r²SCAN predicts that TiBi2 (space group I4/mcm) has a unit cell volume (12 atoms) of 290.7 Å³.
HSEsol gives tetragonal MnCdGe (space group P4/nmm, No. 129) a unit cell volume of 112.4 Å³, a number of atoms in the cell of 6 and a volume per atom of 18.73 Å³.
r2SCAN+rVV10 predicts that monoclinic AuCa2P (space group Cm, No. 8) has a unit cell volume (8 atoms) of 211.9 Å³ and a volume per atom of 26.49 Å³.
PET-OMAD-S (machine-learned potential) gives rhombohedral RhIr3YCa (space group R3m, No. 160) a unit cell volume (hexagonal axes) of 312.9 Å³ and a number of formula units Z of 3.
rSCAN predicts that bcc elemental iron has a unit cell volume of 23.29 Å³ and a number of atoms in the cell of 2.
PW91 predicts that monoclinic LiSbS2 (space group P21/m, No. 11) has a unit cell volume (Z = 2) of 174.5 Å³.
PBEsol predicts that orthorhombic iron digermanide (space group Fmmm, No. 69) has a unit cell volume of 329.8 Å³, a number of formula units Z of 8 and a volume per atom of 13.74 Å³.
RPBE gives Pt4Ni3PdSi8 (space group Pm) a unit cell volume of 231.5 Å³ and a number of atoms in the cell of 16.
PBEsol predicts that monoclinic Pt2IrB2 (space group C2/m, No. 12) has a unit cell volume of 237.9 Å³ and a number of formula units Z of 4.
r²SCAN gives trigonal Pd7Ge2Si2 (space group P3m1, No. 156) a unit cell volume of 175.6 Å³ and a number of atoms in the cell of 11.
LAK predicts that hexagonal MoWN2 (space group P-6m2, No. 187) has a unit cell volume of 82.14 Å³ and a number of formula units Z of 2.
rev-vdW-DF2 gives trigonal W2STe3 (space group P3m1, No. 156) a unit cell volume of 140.0 Å³, a number of formula units Z of 1 and a volume per atom of 23.33 Å³.
HSE06 gives Sr2MgAlIn2 (space group Cm) a unit cell volume (Z = 2) of 348.6 Å³.
PBEsol predicts that tetragonal AgPd3Hf2 (space group P4mm, No. 99) has a unit cell volume (6 atoms) of 101.0 Å³ and a volume per atom of 16.84 Å³.
r2SCAN+rVV10 predicts that Ca4BiAsBr2 (space group P2/m) has a unit cell volume of 240.5 Å³ and a number of formula units Z of 1.
HISS gives rhombohedral potassium antimony hexafluoride (space group R-3, No. 148) a unit cell volume (hexagonal axes) of 384.7 Å³, a number of formula units Z of 3 and a volume per atom of 16.03 Å³.
r²SCAN predicts that orthorhombic Ga8Ag2Cu (space group Immm, No. 71) has a unit cell volume of 391.4 Å³, a number of atoms in the cell of 22 and a volume per atom of 17.79 Å³.
r²SCAN gives tetragonal Mo4Zr (space group I4/m, No. 87) a unit cell volume of 166.7 Å³, a number of formula units Z of 2 and a volume per atom of 16.67 Å³.
r²SCAN predicts that monoclinic potassium pyrotellurite (space group C2/c, No. 15) has a unit cell volume of 687.2 Å³ and a number of formula units Z of 4.
r²SCAN predicts that monoclinic FeMn2O4 (space group C2/c, No. 15) has a unit cell volume (28 atoms) of 306.6 Å³ and a volume per atom of 10.95 Å³.
r2SCAN+U gives triclinic Fe5Li9O14 (space group P1, No. 1) a unit cell volume of 239.1 Å³ and a number of atoms in the cell of 28.
PBEsol predicts that tetragonal TaNbC2 (space group P4/mmm, No. 123) has a unit cell volume of 43.93 Å³ and a number of formula units Z of 1.
r²SCAN predicts that orthorhombic indium(I) fluoride (space group Pbcm, No. 57) has a unit cell volume of 159.3 Å³ and a number of atoms in the cell of 8.
PET-OMat-S (machine-learned potential) predicts that Pd5Ag3 (space group Cmmm) has a unit cell volume (Z = 2) of 258.5 Å³.